DFT results

## EuAuSb (space group P63/mmc), (10-10) face, outermost layer Au (out of AuSb), subsurface Sb (out of AuSb) and 2 Eu
r2SCAN+rVV10 results
atom-projected moment m of the Eu atoms closest to the surface: 6.87 Bohr magnetons

## Ce4NS3Cl3 (space group Cmc21), (0 1 0) face, outermost layer S, subsurface 2 Cl
r2SCAN results
atom-projected moment m of the Ce atoms closest to the surface: 0.94 Bohr magnetons

## CuIr2O6 (space group P42/mnm), (1 0 0) face, outermost layer 2 O (out of 3 O), subsurface O (out of 3 O) and CuIr2
r2SCAN results
atom-projected moment m of the Cu atoms closest to the surface: 0.14 Bohr magnetons

## RbMnP2O7 (space group P21/c), (0 0 1) face, outermost layer a half layer of O, subsurface O, Rb, P, PO, O, Mn2O6, O, PO, P, Rb, O and 2 O
r2SCAN+U results
atom-projected moment m of the Mn atoms closest to the surface: 3.33 Bohr magnetons

## Cs3CoCl5 (space group I4/mcm), (1 0 1) face, outermost layer a half layer of Cl, subsurface Cl and Cs
r2SCAN+U+rVV10 results
atom-projected moment m of the Co atoms closest to the surface: 2.58 Bohr magnetons

## D019 MoCo3, (10-10) face, outermost layer 2 Co, subsurface MoCo
r2SCAN results
atom-projected moment m of the Co atoms closest to the surface: 1.74 Bohr magnetons

## UTe4Br5 (space group P-1), (011) surface, ending in Te over Te, Te (out of Te2Br), Te, Te, TeBr (out of Te2Br), TeBr, Te and 2 Br
r2SCAN+rVV10 results
atom-projected moment m of the U atoms closest to the surface: 1.94 Bohr magnetons

## Ca2NiN2 (space group I4/mmm), (1 1 0) face, outermost layer Ca2NiN2, subsurface Ca2NiN2
r2SCAN results
atom-projected moment m of the Ni atoms closest to the surface: 1.11 Bohr magnetons

## Cu2Mg7O9 (space group P-1), (12-2) surface, ending in Cu2Mg7O9 over Cu2Mg7O9
r2SCAN results
atom-projected moment m of the Cu atoms closest to the surface: 0.61 Bohr magnetons

## Fe3Ga2 (space group R-3m), (10-11) face, outermost layer Ga, subsurface Fe
r2SCAN results
atom-projected moment m of the Fe atoms closest to the surface: 3.04 Bohr magnetons

## MnAl2Te4 (space group I-42m), (1 0 3) face, outermost layer Te, subsurface Al
r2SCAN+rVV10 results
atom-projected moment m of the Mn atoms closest to the surface: 4.36 Bohr magnetons

## Gd2IrO6 (space group P212121), (0 0 1) face, outermost layer O, subsurface O, O and Ir
r2SCAN results
atom-projected moment m of the Ir atoms closest to the surface: 0.27 Bohr magnetons
atom-projected moment m of the Gd atoms closest to the surface: 6.74 Bohr magnetons

## ZnVP2O7 (space group P21/c), (1 1 0) face, outermost layer O, subsurface O and ZnVO5
r2SCAN+U results
atom-projected moment m of the V atoms closest to the surface: 2.25 Bohr magnetons

## Ru2O5 (space group C2/c), (2 0 -1) face, outermost layer O (out of 5 O), subsurface a half layer of Ru, 4 O (out of 5 O) and 2 Ru
r2SCAN results
atom-projected moment m of the Ru atoms closest to the surface: 0.50 Bohr magnetons

## C15 GdIr2, (1 0 0) face, outermost layer a half layer of Gd, subsurface 2 Ir
r2SCAN results
atom-projected moment m of the Gd atoms closest to the surface: 7.13 Bohr magnetons

## Rh2MnAl (space group Fm-3m), (1 1 0) face, outermost layer Rh2MnAl, subsurface Rh2MnAl
r2SCAN results
atom-projected moment m of the Mn atoms closest to the surface: 4.06 Bohr magnetons